Calculated properties

According to r²SCAN, the (112) face of AlAu2GaY (P4/nmm, #129) (top layer AuGa, then Y2Au2Al2) has a shift of the outer Ga atoms toward the vacuum, relative to the slab midplane of 0.11 Å and a shift of the outer Au atoms toward the vacuum, relative to the slab midplane of -0.41 Å.
At the r²SCAN level, the (101) surface of ScHf2Fe3 (P4/mmm) (ending in HfFe over ScFe) shows a shift of the outer Fe atoms toward the vacuum, relative to the slab midplane of 0.01 Å and a shift of the outer Hf atoms toward the vacuum, relative to the slab midplane of -0.06 Å.
At the r²SCAN level, the (100) surface of Na2PdF4 (P21/c) (ending in Na over 2 F) shows a shift of the outer Na atoms toward the vacuum, relative to the slab midplane of -0.13 Å.
At the r²SCAN level, the (10-11) face of Al3RhY10 (P63/mmc, #194) (top layer half a plane of Y, then Y and 2 Al) shows a shift of the outer Y atoms toward the vacuum, relative to the slab midplane of 0.10 Å.
According to r²SCAN, the (110) surface of Hf2Pd2InBi (I-42d) (ending in Hf2Pd2InBi over Hf2Pd2InBi) has a shift of the outer Pd atoms toward the vacuum, relative to the slab midplane of -0.11 Å, a shift of the outer Hf atoms toward the vacuum, relative to the slab midplane of -0.15 Å, a shift of the outer In atoms toward the vacuum, relative to the slab midplane of 0.09 Å and a shift of the outer Bi atoms toward the vacuum, relative to the slab midplane of 0.28 Å.
According to r²SCAN, the (103) surface of CaFe2As2 (I4/mmm) (ending in Fe over As) has a shift of the outer Fe atoms toward the vacuum, relative to the slab midplane of -0.24 Å.
At the r²SCAN level, the (010) face of Ba2O5Sc2 (Pbam, #55) (top layer O, then BaSc) shows a shift of the outer O atoms toward the vacuum, relative to the slab midplane of -2.56 Å.
According to r²SCAN, the (0001) face of Nb3S6V (P6322, #182) (top layer half a plane of V, then 3 S) has a shift of the outer V atoms toward the vacuum, relative to the slab midplane of -0.17 Å.
According to r²SCAN, the (111) face of fcc La (Fm-3m, #225) (top layer La, then La) has a shift of the outer La atoms toward the vacuum, relative to the slab midplane of -0.12 Å.
At the r²SCAN level, the (010) surface of RbH2PO3 (P21/c) (ending in half a plane of H over O (out of H2O), RbO, P, O, 2 H (out of H2O), O, half a plane of H and RbO) shows a shift of the outer H atoms toward the vacuum, relative to the slab midplane of 0.09 Å.
According to r²SCAN, the (010) face of MgO5Te2 (Pbcn, #60) (top layer MgO3, then 2 Te) has a shift of the outer O atoms toward the vacuum, relative to the slab midplane of 0.12 Å and a shift of the outer Mg atoms toward the vacuum, relative to the slab midplane of -0.30 Å.
According to r²SCAN, the (103) face of Fe2Si2U (I4/mmm, #139) (top layer Fe, then Si) has a shift of the outer Fe atoms toward the vacuum, relative to the slab midplane of -0.52 Å.